NbV2Sb [Ama2] was studied in r2SCAN+D3(BJ), where its unit cell volume equals 252.6 Å³ and its number of formula units Z equals 4. FrNa2Li2CuP2 [C2/m] was studied in r²SCAN, where its unit cell volume equals 403.1 Å³ and its number of formula units Z equals 2. TlBa2TeO6 [C2/m] was studied in r²SCAN, where its cell volume V (Z = 2) equals 315.0 Å³. Mn6GaC [R-3] was studied in r²SCAN, where its unit cell volume (hexagonal axes) equals 310.8 Å³ and its number of formula units Z equals 3. Within PBE+U, perovskite NaMnF3 is found to have a cell volume (Z = 4) of 265.8 Å³ and a volume per atom of 13.29 Å³. Ag2IrCl6 [R-3] was studied in r2SCAN+rVV10, where its unit cell volume (hexagonal axes) equals 584.5 Å³ and its number of formula units Z equals 3. Within MACE-MPA-0 (machine-learned potential), La2Ni4GaSi3 [P-4m2] is found to have a unit-cell volume (10 atoms) of 166.0 Å³. Gd2O2(CN2) [P-3m1] was studied in GGA-PBE, where its unit cell volume (7 atoms) equals 103.4 Å³. tetragonal BaTiO3 was studied in HISS, where its cell volume (5 atoms) equals 63.55 Å³. Within GGA-PBE, TeMoO6 [Cmmm] is found to have a unit cell volume (48 atoms) of 721.6 Å³. Within r2SCAN+rVV10, GeIrF8 [P-31m] is found to have a unit-cell volume (Z = 3) of 351.6 Å³. RbKTe [P4/nmm] was studied in SevenNet-0 (machine-learned potential), where its volume of the unit cell (6 atoms) equals 274.7 Å³.